{"compound": "CuYPbSe₂S", "space_group": "Cmcm", "method": "r²SCAN shifted to the HSE06 gap", "refractive index in the long-wavelength limit": 2.99, "high-frequency dielectric constant": 8.92, "RI at 589 nm": 3.35, "long-wavelength Δn": 0.089, "birefringence at 589 nm": 0.120, "threshold energy for direct absorption of 1 per micrometer [eV]": 2.53}
{"compound": "ZnP", "space_group": "Pbca", "method": "r²SCAN shifted to the HSE06 gap", "refractive index in the long-wavelength limit": 3.51, "high-frequency dielectric constant": 12.3, "RI at 589 nm": 4.18, "long-wavelength Δn": 0.297, "birefringence at 589 nm": 0.443, "threshold energy for direct absorption of 1 per micrometer [eV]": 1.84}